First-principles data

With r²SCAN, we obtain for GaZn5Ca2 (Cmcm, No. 63) a dNN(Zn–Ga) of 2.52 Å, a first-neighbor distance r(Zn–Zn) of 2.52 Å and a dNN(Ca–Zn) of 3.10 Å. With r²SCAN, we obtain for Al3AcEuO7 (P2_1, No. 4) a dNN(Al–O) of 1.73 Å, a dNN(Eu–O) of 2.48 Å and a dNN(Ac–O) of 2.52 Å. Calculations on NaClO4·2H2O (P-1, No. 2) with r2SCAN+rVV10 yield a dNN(H–O) of 0.97 Å, a dNN(Cl–O) of 1.44 Å and a dNN(Na–O) of 2.33 Å. With r2SCAN+rVV10, we obtain for Cs2Ti2S9 (R3) a first-neighbor distance r(S–S) of 2.06 Å, a dNN(Ti–S) of 2.36 Å and a dNN(Cs–S) of 3.32 Å. With r²SCAN, we obtain for Ca4Pd2Ga3 (C2/m) a dNN(Pd–Ga) of 2.59 Å and a dNN(Ca–Pd) of 2.91 Å. With r²SCAN, we obtain for AlLi6Sb3 (P2_1/m, No. 11) a dNN(Al–Sb) of 2.57 Å, a dNN(Li–Sb) of 2.74 Å and a first-neighbor distance r(Li–Li) of 2.90 Å. Calculations on Ca7Sr3Ba2 (P2/m, No. 10) with r²SCAN yield a first-neighbor distance r(Ca–Ca) of 3.81 Å, a dNN(Ba–Ca) of 3.84 Å, a dNN(Sr–Ca) of 3.84 Å and a first-neighbor distance r(Sr–Sr) of 4.12 Å. With r²SCAN, we obtain for AlFe2Ge (Pm-3m, No. 221) a dNN(Fe–Ge) of 2.44 Å and a dNN(Fe–Al) of 2.52 Å. Calculations on C32H16Cl2GeN8 (P-1, No. 2) with r2SCAN+rVV10 yield a dNN(C–H) of 1.08 Å, a dNN(C–N) of 1.32 Å, a first-neighbor distance r(C–C) of 1.39 Å, a dNN(Ge–N) of 1.95 Å and a dNN(Ge–Cl) of 2.30 Å. Calculations on RuCo (Pmma, No. 51) with r²SCAN yield a first-neighbor distance r(Co–Co) of 2.53 Å and a dNN(Co–Ru) of 2.54 Å. With r2SCAN+U+rVV10, we obtain for α-MnC2O4·2H2O a dNN(H–O) of 0.98 Å, a dNN(C–O) of 1.25 Å and a dNN(Mn–O) of 2.17 Å. Calculations on Mg3Zr2 (R-3m) with r²SCAN yield a first-neighbor distance r(Zr–Zr) of 3.08 Å and a first-neighbor distance r(Mg–Mg) of 3.19 Å.